Simulation summary

Cs4HFBr2 [Cmmm] by CHGNet 0.3.0+D3(BJ) (machine-learned potential) -> conventional cell volume (Z = 2) 581.6 Å³